crystal, symmetry, system, method, remark, result
dibismuth tetroxide, C2/c, uniaxial strain ε = +1% along [001], r2SCAN, -, "lowest zone-center optical phonon frequency (negative if imaginary) 55.60 cm^-1; relative permittivity εr (electronic contribution, averaged over directions) 6.251; long-wavelength index of refraction (isotropic average) 2.500"
La2IrPt, Amm2, -, r2SCAN, -, La 5d orbital occupancy per atom 2.1; band center ε_5d − EF of occupied La states -2.72 eV; La 4f orbital occupancy per atom 0.2; band center ε_4f − EF of occupied La states -2.13 eV; Ir 5d orbital occupancy per atom 8.1; band center ε_5d − EF of occupied Ir states -2.13 eV
Ti3TaMn, C2/m, -, r2SCAN, -, magnitude of e²qQ/h at the Mn site 18.8 MHz; frequency of the uppermost Mn NQR line 5.52 MHz
MgPb3SeTe3, R3m, -, HSE06, -, theoretical direct band gap 1.601 eV
BaZrWO6, P-31c, 300 K, r2SCAN, -, lattice component of thermal conductivity (κl) 2.3 W/(m K); isotope-pure lattice thermal conductivity (LTC) 2.3 W/(m K); lattice thermal conductivity including grain-boundary scattering (100 nm grains) 1.9 W/(m K); phonon thermal diffusivity 1.1 mm²/s; heat capacity at constant volume (Cv) 2.00 MJ/(m³ K); heat-capacity-weighted phonon–phonon linewidth in per cent of frequency 3.4
K2Pu2Cl7, Cmmm, -, r2SCAN+U, -, ΔHf -2.36 eV atom⁻¹
Ba3P6O6N8, P-3, "C on O's site, in equilibrium with the phases into which the crystal would decompose", r2SCAN with HSE06 band edges, further charges may be stable, formation energy (EF = Eg/2) 4.25 eV
BiGaZrO5, C2/c, -, r2SCAN, -, density ρ 6.82 g cm⁻³
Hf4FeCuP2, Pm, -, r2SCAN, -, absolute local spin moment on Fe including SOC 1.71 μ_B
ZnGa2TeO6, C2/c, -, r2SCAN, -, hole mass along an axis tilted 21° from [101] 2.5 m₀; hole mass along the b-axis 5.3 m₀; hole mass along an axis tilted 13° from [10−1] 5.5 m₀
CuAu(101) on ZrO2(001) (tetragonal zirconia structure), -, -, r2SCAN+rVV10 with HSE06 band edges, -, Schottky barrier height for electrons 1.34 eV
SrLa2Cu2O6, I4/mmm, -, r2SCAN, -, energy offset ΔE to the next same-spin valence band 0.00 eV
BaNdGaO4, I4mm, -, r2SCAN, 4f levels left out, theoretical Eg (direct) 3.80 eV
Ca3Ga3Si2TaO14, P321, "N substituting for O (next to 1 Ga and 1 Si), 1 in 28", PBEsol, -, net magnetic moment of the simulation cell (spin only) 1 μ_B; largest atomic spin magnetic moment 0.553 μ_B
Sc6Au5, Immm, -, r2SCAN, -, Sc–Au nearest-neighbor distance 2.85 angstrom
Ti2Ta2Mo3, C2/m, -, r2SCAN, -, DOS at EF with SOC 1.05 per eV per atom
BaLi2GeS4, I-42m, -, PBEsol, -, B0 43 GPa
RuNi2Cu2Al5, P4/mmm, "(110) surface, 4.2 Å film", r2SCAN, -, ⟨dNN⟩ 2.479 angstrom; geometric slab thickness excluding atomic radii 2.214 angstrom; min. internuclear distance 2.405 angstrom
WRh2, Cmcm, -, SevenNet-0 (machine-learned potential), without LO-TO splitting, ω_max(Γ) 211 cm^-1
Pb2YSbO6, C2/c, -, r2SCAN, -, max. polar LO freq. 718 cm^-1
Cs3Li2NpBr9, P-3m1, -, r2SCAN+rVV10 shifted to the HSE06 gap, -, index of refraction at 589 nm for light polarized perpendicular to the c-axis 1.88; c-axis refractive index at 589 nm 1.90
SiO2(110) [I-42d]/orthorhombic InGaN2(010) [wurtzite (10-10)], -, -, r2SCAN+rVV10, -, closest atomic contact across the interface 1.71 angstrom
Y2MnTe7, Cmcm, -, r2SCAN+rVV10, -, absolute reflectance anisotropy between polarizations at 633 nm 44 points
tantalum(IV) telluride, P63/mmc, constrained to the VTe2 lattice, r2SCAN+rVV10, -, lowest zone-center optical phonon frequency (negative if imaginary) 24.33 cm^-1